{"formula": "Ag4O(SeO4)", "sg": "I-4", "xc": "HSE06 hybrid DFT", "magnetic moment [μB/atom]": 0.00}